Calculations on intermetallic Sr3IrGa in Pmmn, #59 with r2SCAN meta-GGA yield an elastic stiffness constant C11 of 58.0 GPa, an elastic stiffness constant C12 of 29.3 GPa, an elastic stiffness constant C13 of 22.9 GPa, an elastic stiffness constant C22 of 31.7 GPa, an elastic stiffness constant C23 of 3.8 GPa and an elastic stiffness constant C33 of 57.6 GPa.
Calculations on C12H15ClN2OS in P-1, #2 with r2SCAN+rVV10 yield an elastic stiffness constant C44 of 5.2 GPa, an elastic stiffness constant C55 of 6.4 GPa, an elastic stiffness constant C66 of 5.4 GPa, an elastic stiffness constant C14 of 2.8 GPa, an elastic stiffness constant C15 of -0.1 GPa and an elastic stiffness constant C16 of -1.6 GPa.
Calculations on intermetallic Y6Ag5Ga in Cmmm, #65 with r2SCAN meta-GGA yield an elastic stiffness constant C44 of 36.1 GPa, an elastic stiffness constant C55 of 36.8 GPa and an elastic stiffness constant C66 of 25.3 GPa.
With r2SCAN meta-GGA, we obtain for intermetallic SrCa11 in P4/mmm, #123 an elastic stiffness constant C11 of 21.8 GPa, an elastic stiffness constant C12 of 14.8 GPa, an elastic stiffness constant C13 of 15.0 GPa, an elastic stiffness constant C33 of 21.6 GPa, an elastic stiffness constant C44 of 15.6 GPa and an elastic stiffness constant C66 of 15.7 GPa.
With r2SCAN meta-GGA, we obtain for CsAsBrF3 in P-1, #2 an elastic stiffness constant C45 of -0.7 GPa, an elastic stiffness constant C46 of -0.8 GPa and an elastic stiffness constant C56 of 0.1 GPa.
Calculations on Ba2Co2F11 in P32 with r2SCAN+U yield an elastic stiffness constant C15 of 1.1 GPa.
Calculations on xenotime-type DyAsO4 with r2SCAN meta-GGA yield an elastic stiffness constant C11 of 264 GPa, an elastic stiffness constant C12 of 43.4 GPa, an elastic stiffness constant C13 of 97.5 GPa, an elastic stiffness constant C33 of 336 GPa, an elastic stiffness constant C44 of 67.0 GPa and an elastic stiffness constant C66 of 20.4 GPa.
Calculations on intermetallic Mg3Zn2In2 in C2/m, #12 with r2SCAN meta-GGA yield an elastic stiffness constant C11 of 75.8 GPa, an elastic stiffness constant C12 of 34.2 GPa, an elastic stiffness constant C13 of 30.6 GPa, an elastic stiffness constant C22 of 87.8 GPa, an elastic stiffness constant C23 of 36.8 GPa and an elastic stiffness constant C33 of 77.7 GPa.
Calculations on C2H8Ag2ClN5O3S2 in P-1, #2 with r2SCAN+rVV10 yield an elastic stiffness constant C24 of -3.4 GPa, an elastic stiffness constant C25 of -2.3 GPa, an elastic stiffness constant C26 of -0.3 GPa, an elastic stiffness constant C34 of -11.5 GPa, an elastic stiffness constant C35 of -0.1 GPa and an elastic stiffness constant C36 of 0.7 GPa.
With r2SCAN meta-GGA, we obtain for rhodium zinc germanide (Rh4Zn5Ge) in C2/m, #12 an elastic stiffness constant C46 of -1.9 GPa.
Calculations on Sc2SiSe in R-3m, #166 with r2SCAN meta-GGA yield an elastic stiffness constant C11 of 133 GPa, an elastic stiffness constant C12 of 47.0 GPa, an elastic stiffness constant C13 of 53.5 GPa, an elastic stiffness constant C33 of 142 GPa, an elastic stiffness constant C44 of 64.8 GPa and an elastic stiffness constant C14 of 16.2 GPa.
Calculations on RhGe13Si17P in Pm, #6 with r2SCAN meta-GGA yield an elastic stiffness constant C46 of -0.1 GPa.
With r2SCAN+U+rVV10, we obtain for manganese tin fluoride (MnSnF4) in C2, #5 (remark: elastically unstable) an elastic stiffness constant C46 of -0.5 GPa.
Calculations on calcium nitride (Ca3N2) in C2/m, #12 with r2SCAN meta-GGA yield an elastic stiffness constant C46 of 2.2 GPa.
Calculations on rubidium sulfide (Rb2S5) in P212121, #19 with r2SCAN+rVV10 yield an elastic stiffness constant C44 of 6.7 GPa, an elastic stiffness constant C55 of 7.1 GPa and an elastic stiffness constant C66 of 8.5 GPa.
With r2SCAN meta-GGA, we obtain for strontium bismuth gallium oxide (Sr6Bi2Ga12O27) in R3, #146 an elastic stiffness constant C15 of 0.1 GPa.
Calculations on intermetallic SrMgAu2In in I-4m2, #119 with r2SCAN meta-GGA yield an elastic stiffness constant C11 of 73.2 GPa, an elastic stiffness constant C12 of 54.3 GPa, an elastic stiffness constant C13 of 55.5 GPa, an elastic stiffness constant C33 of 101 GPa, an elastic stiffness constant C44 of 24.2 GPa and an elastic stiffness constant C66 of 22.6 GPa.
Calculations on intermetallic Y2Zn3Ga2 in C2/m, #12 with r2SCAN meta-GGA yield an elastic stiffness constant C44 of 48.6 GPa, an elastic stiffness constant C55 of 39.0 GPa, an elastic stiffness constant C66 of 65.2 GPa, an elastic stiffness constant C15 of 6.8 GPa, an elastic stiffness constant C25 of -12.2 GPa and an elastic stiffness constant C35 of -5.4 GPa.
Calculations on BaSiB2Se6 in P1 with r2SCAN meta-GGA yield an elastic stiffness constant C45 of 5.3 GPa, an elastic stiffness constant C46 of 5.9 GPa and an elastic stiffness constant C56 of 2.0 GPa.
Calculations on intermetallic Sc4Ni2PdCu in R-3m, #166 with r2SCAN meta-GGA yield an elastic stiffness constant C11 of 171 GPa, an elastic stiffness constant C12 of 82.4 GPa, an elastic stiffness constant C13 of 80.9 GPa, an elastic stiffness constant C33 of 174 GPa, an elastic stiffness constant C44 of 45.4 GPa and an elastic stiffness constant C14 of -0.6 GPa.
Calculations on strontium tin selenide (Sr2SnSe3) in C2/c, #15 with r2SCAN+rVV10 yield an elastic stiffness constant C11 of 94.7 GPa, an elastic stiffness constant C12 of 11.4 GPa, an elastic stiffness constant C13 of 32.9 GPa, an elastic stiffness constant C22 of 98.4 GPa, an elastic stiffness constant C23 of 11.2 GPa and an elastic stiffness constant C33 of 92.7 GPa.
Calculations on intermetallic La3CuZn3 in Imm2, #44 with r2SCAN meta-GGA yield an elastic stiffness constant C11 of 55.1 GPa, an elastic stiffness constant C12 of 29.4 GPa, an elastic stiffness constant C13 of 34.9 GPa, an elastic stiffness constant C22 of 87.3 GPa, an elastic stiffness constant C23 of 36.0 GPa and an elastic stiffness constant C33 of 76.9 GPa.
With r2SCAN meta-GGA, we obtain for magnesium zinc nitride (Mg5ZnN4) in Pmmn, #59 an elastic stiffness constant C44 of 81.0 GPa, an elastic stiffness constant C55 of 60.2 GPa and an elastic stiffness constant C66 of 32.8 GPa.
With r2SCAN+U, we obtain for HfTaVO6 in P42nm an elastic stiffness constant C11 of 294 GPa, an elastic stiffness constant C12 of 201 GPa, an elastic stiffness constant C13 of 160 GPa, an elastic stiffness constant C33 of 442 GPa, an elastic stiffness constant C44 of 73.9 GPa and an elastic stiffness constant C66 of 220 GPa.
Calculations on intermetallic NiGa5 in I4/mcm, #140 with r2SCAN meta-GGA yield an elastic stiffness constant C11 of 160 GPa, an elastic stiffness constant C12 of 31.9 GPa, an elastic stiffness constant C13 of 60.9 GPa, an elastic stiffness constant C33 of 209 GPa, an elastic stiffness constant C44 of 47.1 GPa and an elastic stiffness constant C66 of 46.7 GPa.
With r2SCAN meta-GGA, we obtain for nickel copper antimonide (NiCuSb) in F-43m, #216 an elastic stiffness constant C11 of 159 GPa, an elastic stiffness constant C12 of 109 GPa and an elastic stiffness constant C44 of 37.8 GPa.
Calculations on yttrium rhodium selenide (Y3RhSe2) in Immm, #71 with r2SCAN meta-GGA yield an elastic stiffness constant C11 of 126 GPa, an elastic stiffness constant C12 of 36.9 GPa, an elastic stiffness constant C13 of 60.7 GPa, an elastic stiffness constant C22 of 150 GPa, an elastic stiffness constant C23 of 45.6 GPa and an elastic stiffness constant C33 of 122 GPa.
With r2SCAN meta-GGA, we obtain for intermetallic Hf4Pd in I4/mmm, #139 an elastic stiffness constant C11 of 205 GPa, an elastic stiffness constant C12 of 62.7 GPa, an elastic stiffness constant C13 of 102 GPa, an elastic stiffness constant C33 of 125 GPa, an elastic stiffness constant C44 of 70.7 GPa and an elastic stiffness constant C66 of 43.0 GPa.
With r2SCAN meta-GGA, we obtain for GdBO3 in C2/c an elastic stiffness constant C46 of 2.3 GPa.
Calculations on intermetallic MnIr5 in Cmmm, #65 with r2SCAN meta-GGA yield an elastic stiffness constant C44 of 228 GPa, an elastic stiffness constant C55 of 239 GPa and an elastic stiffness constant C66 of 228 GPa.
With r2SCAN+U, we obtain for manganese rhodium iridium oxide (MnRh2IrO8) in Cmmm, #65 an elastic stiffness constant C11 of 499 GPa, an elastic stiffness constant C12 of 49.3 GPa, an elastic stiffness constant C13 of 192 GPa, an elastic stiffness constant C22 of 501 GPa, an elastic stiffness constant C23 of 169 GPa and an elastic stiffness constant C33 of 522 GPa.
Calculations on intermetallic Y3CrAl3Sn2 in P-62m, #189 with r2SCAN meta-GGA yield an elastic stiffness constant C11 of 132 GPa, an elastic stiffness constant C12 of 39.8 GPa, an elastic stiffness constant C13 of 47.8 GPa, an elastic stiffness constant C33 of 155 GPa and an elastic stiffness constant C44 of 69.1 GPa.